Calculated properties

crystal & space group & functional & remark & result \\
\hline
NbMo$_{5}$N$_{3}$ & P3m1 & DFT-PBEsol & - & unit-cell volume (Z = 1) 107.9 Å³ \\
Hf$_{4}$GeC$_{2}$S & P-6m2 & r²SCAN+rVV10 & - & unit cell volume (8 atoms) 121.6 Å³ \\
ordered PbS$_{0.8}$Se$_{0.2}$ & I4/mmm & BEEF-vdW & - & unit-cell volume (20 atoms) 568.2 Å³ \\
TaAgGe$_{2}$ & P4/nmm & DFT-r2SCAN & - & cell volume (Z = 2) 133.9 Å³ \\
MnRh2Sn & I4/mmm & DFT-PBEsol & - & unit cell volume 118.7 Å³; number of formula units Z 2 \\
GeSiS$_{2}$Se$_{2}$ & C2 & DFT-PBEsol & - & unit-cell volume 295.2 Å³; number of atoms in the cell 12; volume per atom 24.60 Å³ \\
AgAlBr4 & P-42c & DFT-HSE06 & - & unit cell volume (12 atoms) 440.9 Å³ \\
K$_{3}$In$_{3}$Bi$_{2}$ & P-6m2 & DFT-r2SCAN & doubtful: the k-mesh, or the interpolation on it, may be too coarse & conventional cell volume 306.5 Å³; number of formula units Z 1 \\
Ti$_{3}$TaCu$_{3}$ & R3m & SevenNet-0 (machine-learned potential) & - & cell volume (hexagonal axes) 324.4 Å³; number of formula units Z 3 \\
Nb$_{5}$W$_{4}$Mo & P4/mmm & PET-OMAD-S (machine-learned potential) & - & conventional cell volume 164.8 Å³; number of formula units Z 1; volume per atom 16.48 Å³ \\
Rb2Li2Cd2SeS3 & C2 & DFT-r2SCAN & - & unit cell volume (20 atoms) 502.1 Å³; volume per atom 25.11 Å³ \\
SnGe3Si2N8 & Pm & MACE-MPA-0 (machine-learned potential) & - & unit cell volume 175.5 Å³; number of atoms in the cell 14 \\
C$_{8}$H$_{8}$I$_{4}$ & P2$_{1}$/c & PET-OMAD-S+D3(BJ) (machine-learned potential) & - & volume of the conventional unit cell (40 atoms) 547.9 Å³ \\
CaPtCd & Pnma & r²SCAN+rVV10 & - & conventional cell volume 260.6 Å³; number of atoms in the cell 12 \\
Ba$_{4}$SrAu & P2$_{1}$/m & DFT-r2SCAN & - & unit-cell volume 651.0 Å³; number of formula units Z 2 \\
La2O2Te & I4/mmm & DFT-PBEsol & - & unit cell volume (10 atoms) 215.8 Å³; volume per atom 21.58 Å³ \\
LuZr3N4 & Pm-3m & DFT (LDA) & - & unit-cell volume 93.52 Å³; number of formula units Z 1; volume per atom 11.69 Å³ \\
LiCaBi & Pnma & DFT-PBE & - & unit-cell volume 316.4 Å³; number of atoms in the cell 12; volume per atom 26.37 Å³ \\
Ta3Cr3C2N4 & P3m1 & DFT-PBEsol & - & unit cell volume 115.0 Å³; number of formula units Z 1 \\
V$_{2}$FeNi & P4/mmm & DFT-r2SCAN & - & cell volume 49.84 Å³; number of formula units Z 1 \\
ordered Hf$_{0.5}$Ti$_{0.5}$Fe$_{2}$ & F-43m & DFT-r2SCAN & - & unit cell volume 333.4 Å³; number of atoms in the cell 24 \\
Si$_{2}$O$_{3}$(OH)$_{2}$·3H$_{2}$O & P1 & DFT-r2SCAN & - & unit cell volume 202.9 Å³; number of atoms in the cell 18 \\
CaY2O4 & Cmcm & DFT-r2SCAN & - & volume of the unit cell 394.8 Å³; number of formula units Z 4 \\
ZrN & P-62m & DFT-PBEsol & - & volume of the unit cell (6 atoms) 77.31 Å³ \\
Mn6C3Sb2 & P42/m & DFT-r2SCAN & - & unit cell volume 295.7 Å³; number of atoms in the cell 22; volume per atom 13.44 Å³ \\
Sc$_{4}$Pb$_{2}$C & I4/mmm & DFT-r2SCAN & - & cell volume V 303.2 Å³; number of atoms in the cell 14 \\
SrAu$_{5}$ & P6/mmm & PET-OMat-S (machine-learned potential) & - & unit cell volume 131.5 Å³; number of formula units Z 1 \\
MgBeSi$_{2}$P$_{4}$ & I-4 & HSE12 & - & conventional cell volume 296.4 Å³; number of formula units Z 2 \\
TiPtAl$_{2}$ & P4/mmm & mBEEF & - & volume of the conventional unit cell (4 atoms) 59.91 Å³ \\
CdZnO2 & I41/amd & DFT-r2SCAN & - & volume of the unit cell 185.2 Å³; number of formula units Z 4 \\
rhombohedral NiF$_{3}$ & R-3c & DFT-PBEsol & - & cell volume V (hexagonal axes, 24 atoms) 254.5 Å³ \\
LuZrPSe & R3m & DFT (LDA) & - & unit cell volume (hexagonal axes, 12 atoms) 234.3 Å³; volume per atom 19.52 Å³ \\